First-principles data

compound & method & volume of the unit cell (Z = 4) [Å³] \\
\hline
niobium iron antimonide half-Heusler & PBE & 211.4 \\